Sr3Mg2In3 in Cmcm, #63 was studied in r²SCAN, where its reflectance (450 nm) equals 46 %, its reflectance (550 nm) equals 60 %, its reflectance (633 nm) equals 63 % and its reflectance (650 nm) equals 62 %.